| Crystal | Symmetry | System | Theory | Remark | Result |
|---|---|---|---|---|---|
| film of Zr2N2S (0001) (P63/mmc) on SiO2 (101) (P41212) | - | - | r2SCAN+rVV10 | - | shortest distance across the interface 1.71 Å; interfacial dipole -2.78 eV |
| Y2MnPdO6 | P21/c | at 300 K | r2SCAN+U | - | third- to second-order force ratio F3/F2 in percent at classical thermal displacements 16; percent of heat-carrying phonon scattering due to four-phonon processes 7; coherence contribution to lattice thermal conductivity in percent 10 |
| SrTe2 | Pnma | - | r2SCAN+rVV10 | - | zz component of the Sr electric-field-gradient tensor in its principal axis system 1.02 ×10²¹ V/m²; asymmetry parameter η of the Sr EFG tensor 0.72; magnitude of the Sr quadrupole coupling constant 7.53 MHz; highest-frequency Sr NQR line 1.20 MHz |
| Rb2SnTe5 | I4/mcm | tin-119 Mössbauer spectra | r2SCAN+rVV10 | - | δ(Sn) relative to CaSnO3 or SnO2 1.85 mm/s; quadrupole splitting (QS) at the Sn site 0.29 mm/s; zz component of the Sn electric-field-gradient tensor in its principal axis system -3.51 ×10²¹ V/m²; asymmetry parameter η of the Sn EFG tensor 0.01 |
| Nb4AgGaC2 | P-6m2 | - | r2SCAN meta-GGA | metallic, and in good metals electrons carry most of the heat | K/G 2.24; longitudinal elastic wave velocity (vl) 5.92 km/s; shear-wave speed cs 3.13 km/s; average elastic wave velocity vm 3.50 km/s; Debye temperature 424 K; minimum lattice thermal conductivity 1.1 W/mK |
| Ag2ZnIn2S5 | Cm | (010) facet | r2SCAN meta-GGA | - | valence band maximum below the vacuum level 5.63 eV |
| LiCuGeF6 | P-31c | - | r2SCAN meta-GGA | - | effective mass of electrons 0.59 m_e |
| Ag2CuAsSe4 | I-4 | - | PBEsol with ACBN0's U's | - | average ACBN0 Hubbard U on the p orbitals of the most electronegative anion 1.7 eV |
| GdBe13 | Fm-3c | - | r2SCAN meta-GGA | - | DOS(EF) 0.17 per eV per atom |
| Bi2Ge3Te6 | R-3m | - | r2SCAN+rVV10 | - | electron eff. mass (ab plane) 0.20 m_e; me* along c 0.98 m_e |
| BaAgGe2 | Cmcm | - | r2SCAN meta-GGA | - | Ba 5d projected DOS at the Fermi level (states/eV per Ba atom) 0.32; Ag 4d projected DOS at the Fermi level (states/eV per Ag atom) 0.036; Ge 4s projected DOS at the Fermi level (states/eV per Ge atom) 0.021; Ge 4p projected DOS at the Fermi level (states/eV per Ge atom) 0.29 |
| Cu2HgGeTe2Se2 | C2 | at 300 K | r2SCAN+rVV10 | - | phononic part of the thermal conductivity 1.8 W/mK; monoisotopic lattice thermal conductivity 1.8 W/mK; lattice thermal conductivity at a grain size of 100 nm 1.1 W/mK; lattice thermal diffusivity 1.1 mm²/s; CV/V 1.57 MJ/(m³ K); heat-capacity-weighted anharmonic linewidth-to-frequency ratio in percent 3.0 |
| SrMgPdSi2 | I-4m2 | (100) facet, 4.2 Å film | mBEEF | doubtful | electronic DOS in a window of about ±0.2 eV centered on the Fermi energy 0.498 states/eV per atom |
| Ni3Ir | Pmmn | - | r2SCAN meta-GGA | - | magnitude of ms(Ni) with SOC 0.86 μB; magnitude of ms(Ir) with SOC 0.90 μB; total spin moment M_spin with spin–orbit coupling (SOC) 3.33 μB per formula unit |
| BaSnTe2 | R-3m | - | PET-MAD-S 1.6 (machine-learned potential) | - | bulk elastic modulus 35 GPa |
| monoclinic Nb6C5 | C2/m | (131) surface, ending in Nb6C5 over Nb6C5 | r2SCAN meta-GGA | - | vertical relaxation of surface carbon (negative towards the centre of the slab) 0.07 Å |